First-principles data

Cs2HfF4Br2 (No. 12) by DFT-PBEsol → bulk modulus 13 GPa
YHfZr2N (No. 123) by DFT-PBEsol → bulk modulus 124 GPa